UPSe in P4/nmm, tetragonal by r2SCAN meta-GGA -> total moment μ_tot 2.00 μB per formula unit
Li2PdCu2 in R-3m by GGA-PBEsol -> total moment μ_tot 0.00 μB per formula unit
Hf2Ir2Co2GaAl in P-4m2, tetragonal by r2SCAN meta-GGA (remark: other calculations of this phase find no net moment) -> total moment μ_tot 2.0 μB per formula unit
LiCoPO4 in Pnma, orthorhombic by r2SCAN+U -> total moment μ_tot 0.00 μB per formula unit
RbGeVCl6 in P312, trigonal by DFT-LDA (remark: another spin order may be lower) -> total moment μ_tot 2.00 μB per formula unit
Heusler Pd2MnSb in Fm-3m by r2SCAN meta-GGA -> total moment μ_tot 4.51 μB per formula unit
As2O3 in Cc, monoclinic by r2SCAN+rVV10 -> total moment μ_tot 0.00 μB per formula unit
Ta6GeTe2 in I4/mmm by GGA-PBE -> total moment μ_tot 0.00 μB per formula unit
MnFeGa2 in P4/mmm by r2SCAN meta-GGA -> total moment μ_tot 0.00 μB per formula unit
MgSeO3 in R-3, rhombohedral by r2SCAN+rVV10 -> total moment μ_tot 0.00 μB per formula unit
ZrMo3Fe8 in P3m1 by r2SCAN meta-GGA -> total moment μ_tot 20.67 μB per formula unit
Bi3GeSe6 in Cmc21, orthorhombic by r2SCAN+rVV10 -> total moment μ_tot 0.00 μB per formula unit
SrMnWO6 in P312, trigonal by PBEsol+SOC -> total moment μ_tot 3.00 μB per formula unit
MnSnPAs in I212121 by HSE12s (remark: not the ground state; doubtful: the result may owe much to the strain of another method's geometry) -> total moment μ_tot 4.84 μB per formula unit
Sr3MgFe2O9 in P3m1, trigonal by GGA-PBEsol -> total moment μ_tot 0.00 μB per formula unit
Pb2Sc4N3 in P-3m1 by r2SCAN meta-GGA -> total moment μ_tot 0.00 μB per formula unit
CaReF6 in R-3m, rhombohedral by HSE06 hybrid DFT (remark: another spin order may be lower) -> total moment μ_tot 3.00 μB per formula unit
Ba2CuUO6 in I4/mmm, tetragonal by r2SCAN+U -> total moment μ_tot 0.00 μB per formula unit
ScPdBi in P63/mmc, hexagonal by r2SCAN meta-GGA -> total moment μ_tot 0.00 μB per formula unit
Nb5Fe4Si4 in I4/m, tetragonal by r2SCAN meta-GGA -> total moment μ_tot 0.00 μB per formula unit
Sr2NbSbO6 in R3 by r2SCAN meta-GGA -> total moment μ_tot 0.00 μB per formula unit
Ba2ZnO3 in C2/c, monoclinic by r2SCAN meta-GGA -> total moment μ_tot 0.00 μB per formula unit
GdLuSb2 in R-3m, rhombohedral by r2SCAN+rVV10 -> total moment μ_tot 0.00 μB per formula unit
Gd3Ga5O12 garnet by GGA-PBEsol (remark: in its own antiferromagnetic order) -> total moment μ_tot 0.00 μB per formula unit